AM05 gives Mn substituting for Pd in B2 PdAl in Pm-3m (1 in 16) a density of states within about 0.4 eV of the Fermi energy of 0.368 states/eV per atom.
HSE06 with spin–orbit coupling gives valence-band holes in GaF3 in Cmcm, orthorhombic (remark: The holes are so heavy that they may hop rather than move in bands, which the calculation assumes) a peak thermoelectric power factor per relaxation time at room temperature of 6.8 ×10¹⁰ W/(m K² s), a peak thermoelectric power factor per relaxation time at 600 K of 9.1 ×10¹⁰ W/(m K² s) and a peak thermoelectric power factor per relaxation time at 900 K of 9.9 ×10¹⁰ W/(m K² s).
DFT-r2SCAN gives Bi4La2O9 in C2, monoclinic (remark: signs depend on the cell's orientation) a piezoelectric polarisation per unit strain, e34 of 0.71 C/m² and a piezoelectric polarisation per unit strain, e36 of 1.47 C/m².
DFT-r2SCAN gives a (1 0 0)-oriented surface of BeHgSiO4 in I-4, tetragonal a surface energy of 0.89 J m-2.